Computed values

* Fe$_{8}$Ni$_{12}$Al$_{3}$B$_{6}$ (Fm-3m, #225): DFT (r2SCAN) volume of the unit cell (Z = 4) 1168 Å³